orthorhombic ordered In0.5Ga0.5N (space group Pmc21, No. 26) | r2SCAN meta-GGA | bulk modulus K 165 GPa
MgCu6Zn6 (space group Immm) | r2SCAN meta-GGA | bulk modulus K 114 GPa
triclinic C4H5NO4S (space group P-1, No. 2) | rVV10 | bulk modulus K 14 GPa
trigonal Sc4In2O9 (space group P-3c1, No. 165) | r2SCAN meta-GGA | bulk modulus K 185 GPa